Compound	Symmetry	Functional	Result
HgCdSe2	R3m	MACE-MPA-0 (machine-learned potential)	unit cell volume (hexagonal axes) 737.6 Å³; number of formula units Z 6
In4SeS3	P3m1	r2SCAN+rVV10	unit cell volume 217.5 Å³; number of formula units Z 1
La5Si3	I4/mcm	r2SCAN meta-GGA	unit cell volume 910.1 Å³; number of formula units Z 4; volume per atom 28.44 Å³
ErZrSbO5	P2/c	r2SCAN meta-GGA	unit cell volume 449.9 Å³; number of formula units Z 4; volume per atom 14.06 Å³